Formula & Space group & Functional & Result \\
\hline
CaSnF6 & Fm-3m & HSE06 & cell volume (Z = 4) 603.2 Å³; volume per atom 18.85 Å³ \\
Cs2ZrF6 & P-3m1 & revPBE0+SOC & cell volume (9 atoms) 198.5 Å³ \\
Na4CrSe2Br3 & R-3m & r2SCAN & cell volume (hexagonal axes, 60 atoms) 1404 Å³ \\
MgCd2SSe2 & P3m1 & BLYP & cell volume 138.7 Å³; number of formula units Z 1; volume per atom 23.12 Å³ \\
RbSrBi & P4/nmm & SG4 & cell volume (Z = 2) 281.2 Å³ \\
ScCr6AlGe5 & P-6m2 & PBE & cell volume 183.2 Å³; number of atoms in the cell 13 \\
YC & Cm & r2SCAN & cell volume (12 atoms) 224.9 Å³; volume per atom 18.74 Å³ \\
AuTe2I & Pmma & r2SCAN & cell volume (8 atoms) 255.3 Å³ \\
PtNiGe2 & Pmc21 & HSE06 & cell volume 117.6 Å³; number of atoms in the cell 8 \\
MgW5O16 & Pc & r2SCAN+U & cell volume (Z = 2) 576.0 Å³ \\
Co2NiSi6 & P-3m1 & PET-MAD-S 1.6 (machine-learned potential) & cell volume 113.4 Å³; number of atoms in the cell 9 \\
AlB5Sb6 & P-6m2 & PBE+D3(BJ) & cell volume (12 atoms) 252.6 Å³ \\
CaHg6F8 & R-3m & r2SCAN+rVV10 & cell volume (hexagonal axes) 837.4 Å³; number of atoms in the cell 45 \\
Ti3SnH & Pm-3m & r2SCAN & cell volume (Z = 1) 72.35 Å³; volume per atom 14.47 Å³ \\
MoCo23Rh24As24 & Pm & r2SCAN & cell volume (Z = 1) 940.3 Å³ \\
Y3Pt2AgIn3 & P-62m & PBEsol & cell volume (9 atoms) 192.8 Å³; volume per atom 21.42 Å³ \\
Ba2Mg3In & R-3m & AM05 & cell volume (hexagonal axes, 18 atoms) 568.6 Å³ \\
Ta2WRh & Fm-3m & r2SCAN & cell volume 261.1 Å³; number of formula units Z 4 \\
InScN2 & Pmc21 & PBEsol & cell volume 118.2 Å³; number of atoms in the cell 8 \\
pyrite-type PtP2 & - & r2SCAN & cell volume 187.3 Å³; number of atoms in the cell 12 \\
ScPdGa & P-6m2 & PBEsol & cell volume (Z = 1) 50.66 Å³ \\
NaCuCr2F8 & Immm & PBEsol & cell volume 297.1 Å³; number of formula units Z 2 \\
Ba3Se & R-3m & r2SCAN+rVV10 & cell volume (hexagonal axes) 636.0 Å³; number of atoms in the cell 12 \\
HfO2 & Pca21 & SevenNet-l3i5 (machine-learned potential) & cell volume (Z = 4) 135.3 Å³ \\